Computed values

With SevenNet-0 (machine-learned potential), we obtain for GeHfO3 in R3m a volume of the unit cell (hexagonal axes, Z = 3) of 214.3 Å³.